Computed values

| Compound | System | Method | Remark | Result |
|---|---|---|---|---|
| Zr₁₆.₆₇Si₁₆.₆₇O₆₆.₆₇ glass (at.%) | Cl interstitial defect (Clᵢ), site-averaged, E_F − E_VBM = 0, Cl₂ molecules as the reservoir | HSE06 | this method failed its lab check; a learned potential made the glass | formation energy of the defect with charge +1 -1.29 eV; formation energy of the defect with charge 0 1.10 eV; formation energy of the defect with charge -1 2.66 eV |
| amorphous SiO2 | interstitial C, mean over sites, Fermi level at the valence band's top, against graphite | r2SCAN | the same calculation in HSE06 failed its lab check; a learned potential made the glass | formation energy of the defect with charge +2 0.41 eV; formation energy of the defect with charge +1 2.27 eV; formation energy of the defect with charge 0 4.05 eV; formation energy of the defect with charge -1 9.07 eV; formation energy of the defect with charge -2 15.30 eV |
| Ge₃₃.₃₃O₆₆.₆₇ glass (at.%) | Cu interstitial defect (Cuᵢ), site-mean value, electron chemical potential at the VBM, atomic chemical potential from face-centered cubic Cu | r2SCAN | the same calculation in HSE06 failed its lab check; a learned potential made the glass | formation energy of the defect with charge +2 -2.08 eV; formation energy of the defect with charge +1 -1.38 eV; formation energy of the defect with charge 0 2.09 eV; formation energy of the defect with charge -1 5.21 eV |